Calculated properties

hexagonal Sc$_{6}$PdSn$_{2}$ (P$\bar{6}$2m, No. 189) / DFT (r2SCAN) / field gradient Vzz (Pd): 16.6 ×10²¹ V/m² / field gradient's asymmetry (Pd): 0.00 / quadrupole coupling size (Pd): 264 MHz / highest NQR line (Pd): 79.3 MHz / field gradient Vzz (Sn): 15.6 ×10²¹ V/m² / field gradient's asymmetry (Sn): 0.00
LaVGe3 (P63/mmc) / DFT (r2SCAN) / net magnetic moment: 0.0 μB/atom
MgZn3Se4 (P-43m), Mg on Zn's site, in the growth that favours it most / r2SCAN with HSE06 band edges / formation energy with Fermi level at valence band top (charge 0): 0.02 eV
Ca3Mg2Cu2Sb4 (P-3m1) / r2SCAN+rVV10 / highest phonon frequency: 300 cm-1 / mean phonon frequency: 147 cm-1 / Debye temperature of the mean phonon frequency: 282 K / widest phonon gap: 0 cm-1 / zero point energy: 27.3 meV/atom / isochoric specific heat at 298 K: 0.334 J/(g K)
C14H18CuN4O14 (P-1) / r2SCAN+rVV10 / distance to the next valence band of its spin: 0.84 eV / distance to the valence top of the other spin: 0.48 eV
hexagonal HfZnIn (P$\bar{6}$m2, No. 187) / DFT (r2SCAN) / resistivity times mean free path along worst axis: 37.1 ×10⁻¹⁶ Ω m²
hexagonal Y$_{2}$RuIn$_{3}$ (P6$_{3}$/mmc, No. 194) / DFT (r2SCAN) / nearest neighbours (Ru–In): 2.83 Å / nearest neighbours (Y–In): 3.26 Å
tetragonal Sc$_{2}$RuNi (P4/mmm, No. 123) / SevenNet-0 (machine-learned potential) / elastic constant C44: 20.99 GPa / Poisson's ratio (Hill average): 0.416 / longitudinal speed of sound in a polycrystal: 4.876 km/s / transverse speed of sound in a polycrystal: 1.846 km/s / elastic Debye temperature: 245.7 K
Al15Ge16WO48 (P312) / DFT (r2SCAN) (remark: the magnetic order is undecided) / largest atomic moment: 1.34 μB / magnetisation: 0.04 T / lead of parallel spins over the best other order: 0.0 meV per magnetic atom
tetragonal NaLiAl$_{2}$Te$_{4}$ (I$\bar{4}$2m, No. 121) / r2SCAN+rVV10 / energy above hull: 59 meV/atom / cohesive energy: 3.29 eV/atom / density: 3.91 g/cm³ / formation energy with spin-orbit coupling: -0.752 eV/atom
Ca5Mg4Rh4 (I4/m) / DFT (r2SCAN) / shear modulus: 24.8 GPa / Young's modulus: 64.5 GPa / Poisson ratio: 0.30 / density: 4.08 g/cm³ / hydrostatic bulk modulus: 54.3 GPa / universal anisotropy index: 0.43
SmCrTeO6 (P-31c), at 600 K / r2SCAN+U / lattice thermal conductivity (a): 4.9 W/(m K) / lattice thermal conductivity (b): 4.9 W/(m K) / lattice thermal conductivity (c): 4.0 W/(m K)
orthorhombic La$_{4}$Si$_{7}$ (C222$_{1}$, No. 20) / DFT (r2SCAN) / resistivity times mean free path along worst axis: 38.8 ×10⁻¹⁶ Ω m²
AuCu3-type LuPd$_{3}$ / PET-OMat (a learned potential that was trained on PBE), at its own relaxed structure and not DFT's / formation energy: -0.9 eV/atom
triclinic Ca$_{3}$Co$_{3}$N$_{5}$ (P$\bar{1}$, No. 2) / DFT (r2SCAN) / bulk modulus: 116 GPa
cubic TiPo$_{3}$O$_{8}$ (Ia$\bar{3}$, No. 206) / HSEsol / calculated band gap: 4.2 eV
hexagonal Sc$_{2}$In (P6$_{3}$/mmc, No. 194) / DFT (r2SCAN) / calculated band gap: 0.0 eV
tetragonal YCuGa$_{6}$ (P4/mmm, No. 123) / DFT (r2SCAN) / states at the Fermi level per eV per atom of its element (Y 4d): 0.23 / states at the Fermi level per eV per atom of its element (Cu 3d): 0.026 / states at the Fermi level per eV per atom of its element (Ga 4s): 0.049 / states at the Fermi level per eV per atom of its element (Ga 4p): 0.12
Ga$_{0.625}$Al$_{0.375}$N/GaN heterostructure (substrate: GaN(0001)) / HSE06 + spin-orbit coupling (remark: this method failed a lab check: barrier for holes) / hole barrier from the first layer into the second: -0.236 eV
monoclinic Li$_{4}$Ba$_{3}$Sn$_{8}$ (C2/m, No. 12), p-type conduction / HSE06 + spin-orbit coupling / highest power factor over relaxation time (300 K): 5.5 ×10¹⁰ W/(m K² s) / highest power factor over relaxation time (600 K): 12 ×10¹⁰ W/(m K² s) / highest power factor over relaxation time (900 K): 11 ×10¹⁰ W/(m K² s)
germanium-tellurium-selenium glass (43 at.% Ge, 38 at.% Te and 19 at.% Se) / r2SCAN+rVV10 (remark: a learned potential made the glass) / harmonic heat capacity (500 K): 0.260 J/(g K) / harmonic heat capacity (600 K): 0.261 J/(g K)
monoclinic Rb$_{2}$Pb$_{2}$Te$_{2}$S (C2/m, No. 12) / r2SCAN shifted to the HSE06 gap + spin-orbit coupling / calculated onset above band gap: 0.20 eV / onset of direct absorption at 10 per μm: 1.68 eV / direct absorption at 589 nm: 12 per μm / efficiency of an ideal solar cell 0.5 μm thick by direct absorption: 25.6 %
monoclinic Tl$_{2}$SnF$_{2}$Cl$_{4}$ (C2/m, No. 12), +1% biaxial strain in the (001) plane / HSE06+BSE / binding energy of the lowest direct exciton: 0.974 eV / energy of the lowest bright exciton: 3.684 eV / refractive index at 589 nm with excitons: 2.123
trigonal Hf$_{3}$ZrAs$_{4}$ (P3m1, No. 156) / DFT (r2SCAN) / field gradient Vzz (Zr): -3.01 ×10²¹ V/m² / field gradient's asymmetry (Zr): 0.00 / quadrupole coupling size (Zr): 12.8 MHz / highest NQR line (Zr): 3.84 MHz